monoclinic CuAuSn6 intermetallic (space group C2/m) was studied in DFT (r2SCAN), where its energy above the convex hull equals 104 meV per atom, its E_coh equals 3.30 eV per atom, its total DOS at the Fermi energy equals 0.47 per eV per atom, its γ_bare equals 8.80 mJ/(mol K²), its calculated density equals 7.61 g/cc and its ΔEf with SOC equals 0.057 eV per atom.